DFT results

| formula | space group | system | method | remark | mean electron mass [m_e] |
|---|---|---|---|---|---|
| monoclinic Re2MoS5Se | Cm, no. 8 | - | SCAN+rVV10 | - | 0.81 |
| monoclinic B2Al2PSb2As | C2, no. 5 | - | r2SCAN | - | 0.22 |
| hexagonal SrPuN2 | P63/mmc, no. 194 | - | r2SCAN | - | 1.70 |
| CuCd2GaTe4 | Pmn21 | - | LDA | - | 0.04 |
| trigonal CsTlTcCl6 | P-31c, no. 163 | - | r2SCAN+rVV10 | - | 14.00 |
| K2LiVBr6 | C2/m | - | r2SCAN+U+rVV10 | - | 7.40 |
| Y2Si2Se7 | C2/m | - | r2SCAN | - | 0.33 |
| cubic NaTl2RuCl6 | Fm-3m, no. 225 | - | r2SCAN+rVV10 | - | 1.70 |
| tetragonal ordered Cd0.5Zn0.5Te | P-4m2, no. 115 | ε_[110] = +1%, uniaxial | GLLB-SC | - | 0.09 |
| BaGa2Sb2 | Pnma | - | r2SCAN+rVV10 | - | 0.35 |
| orthorhombic C3H5Br5NNb | Pna21, no. 33 | - | r2SCAN+D3(BJ) | doubtful | 3.59 |
| CsAgBaCl4 | P21/m | - | r2SCAN+rVV10 | - | 0.49 |